Computed values

MgCu$_2$Zn$_{10}$ in No. 2, neutral Zn vacancy (VZn) (14-fold site), 26-atom supercell; HSE06; density of states within about 0.4 eV of the Fermi level 0.240 states/eV per atom
Sc$_3$Zn$_4$Si$_2$ in No. 157, Ge incorporated on the Si sublattice (GeSi), 1 in every 6 substituted; r2SCAN; density of states within about 0.4 eV of the Fermi level 0.350 states/eV per atom
CrGeAl$_2$ in No. 139, strained +3.6% in shear between [100] and [001]; PBEsol; density of states within about 0.4 eV of the Fermi level 0.561 states/eV per atom; largest spin moment on one atom 2.051 μB; energy relative to the unstrained cell 2.857 meV/atom; shear stress 1.821 GPa
W2MoSiC4 in P3m1, -2% biaxial strain in the (0001) plane; PBEsol; density of states within about 0.4 eV of the Fermi level 0.483 states/eV per atom; energy relative to the unstrained cell 11.12 meV/atom; mean in-plane stress, positive in tension -7.927 GPa
Sb$_3$Al$_3$N$_2$As$_4$ in No. 156; LDA; density of states within about 0.4 eV of the Fermi level 0.351 states/eV per atom
Ti6CN2 in P42/mnm; vdW-DF2; density of states within about 0.4 eV of the Fermi level 0.604 states/eV per atom
TaRe$_3$S$_5$Te$_3$ in No. 6; optB86b-vdW; density of states within about 0.4 eV of the Fermi level 0.285 states/eV per atom
La$_4$SbTe$_2$Se in No. 10; SOGGA; density of states within about 0.4 eV of the Fermi level 0.577 states/eV per atom
La$_2$MnO$_4$ in No. 139; AM05; density of states within about 0.4 eV of the Fermi level 0.288 states/eV per atom; spin polarisation near the Fermi level -55.32 %; largest spin moment on one atom 2.780 μB
Sr2Ag3In4Sn in P-4m2; PBEsol; density of states within about 0.4 eV of the Fermi level 0.408 states/eV per atom
Au$_3$Ga$_3$S$_3$Te$_2$Se in No. 8; vdW-DF3-opt2; density of states within about 0.4 eV of the Fermi level 0.259 states/eV per atom
Nb$_5$Se$_4$ in No. 87, Zr incorporated on the Nb sublattice (ZrNb) (12-fold site), 1 in every 15 substituted; GFN1-xTB (tight binding); density of states within about 0.4 eV of the Fermi level 1.471 states/eV per atom